Calculated properties

Mo2InSn3 [No. 42]
functional: HSEsol
volume of the conventional unit cell: 483.5 Å³
number of formula units Z: 4

Zr2PtNi3Si4 [No. 115]
functional: PBEsol
volume of the conventional unit cell (Z = 1): 139.6 Å³

Hf3N4 [No. 166]
functional: r2SCAN+SOC
volume of the conventional unit cell (hexagonal axes): 251.5 Å³
number of atoms in the cell: 21

Na2NiTiO4 [No. 10]
functional: PBE
volume of the conventional unit cell: 85.80 Å³
number of atoms in the cell: 8
volume per atom: 10.72 Å³

Rb3KBr4F4 [No. 38]
functional: r2SCAN
volume of the conventional unit cell (24 atoms): 625.7 Å³

Cr3Si-type Mo3Pt
functional: r2SCAN
volume of the conventional unit cell: 123.8 Å³
number of formula units Z: 2

Ta3CN2 [Cm]
functional: PET-OMat-S (machine-learned potential)
volume of the conventional unit cell: 281.9 Å³
number of formula units Z: 4
volume per atom: 11.74 Å³

WNbC [No. 160]
functional: PET-MAD-S 1.6 (machine-learned potential)
volume of the conventional unit cell (hexagonal axes, Z = 3): 118.6 Å³

KBiSeTe [No. 160]
functional: PBEsol
volume of the conventional unit cell (hexagonal axes): 394.0 Å³
number of formula units Z: 3

Li3CuB3O7 [No. 2]
functional: r2SCAN+U
volume of the conventional unit cell: 269.6 Å³
number of atoms in the cell: 28

ScAlN2 [Cm]
functional: PBE
volume of the conventional unit cell: 394.8 Å³
number of atoms in the cell: 32

hexagonal Na3Sb [No. 194]
functional: CHGNet 0.3.0 (machine-learned potential)
volume of the conventional unit cell (Z = 2): 242.9 Å³

CoCuPt2NiAl5 [No. 38]
functional: HSE06
volume of the conventional unit cell (Z = 2): 265.7 Å³

Al2Se5 [No. 87]
functional: PBEsol
volume of the conventional unit cell: 330.9 Å³
number of formula units Z: 2
volume per atom: 23.64 Å³

TaW3Mo [Fmm2]
functional: SOGGA
volume of the conventional unit cell: 317.6 Å³
number of formula units Z: 4
volume per atom: 15.88 Å³

Ru5Ge [P-3m1]
functional: optPBE-vdW
volume of the conventional unit cell (Z = 1): 85.98 Å³

LaAl3(BO3)4 [No. 155]
functional: r2SCAN+U
volume of the conventional unit cell (hexagonal axes): 558.6 Å³
number of atoms in the cell: 60

Fe3Pt4In [No. 47]
functional: PBEsol
volume of the conventional unit cell (Z = 1): 115.2 Å³

ScSnN [P-6m2]
functional: PET-OMat-S (machine-learned potential)
volume of the conventional unit cell (Z = 2): 107.8 Å³

Mn3Ru3Sn2 [No. 99]
functional: PBE
remark: doubtful
volume of the conventional unit cell: 124.4 Å³
number of formula units Z: 1
volume per atom: 15.55 Å³

LaRu3B2 [No. 191]
functional: r2SCAN
volume of the conventional unit cell: 81.39 Å³
number of formula units Z: 1

SmNi9Pb2 [No. 141]
functional: PBE
volume of the conventional unit cell (Z = 4): 705.1 Å³
volume per atom: 14.69 Å³

BaCaLuSn2Se [No. 59]
functional: r2SCAN+rVV10
volume of the conventional unit cell (12 atoms): 359.5 Å³
volume per atom: 29.96 Å³

Si3C [No. 115]
functional: MEAM (force field)
volume of the conventional unit cell: 60.98 Å³
number of formula units Z: 1